Calculated properties

## YSiTe3 (space group No. 162), hole-type charge carriers
HSE06 with spin–orbit coupling results
maximum power factor divided by relaxation time at 300 K: 7.6 ×10¹⁰ W/(m K² s)
maximum power factor divided by relaxation time at 600 K: 22 ×10¹⁰ W/(m K² s)
maximum power factor divided by relaxation time at 900 K: 33 ×10¹⁰ W/(m K² s)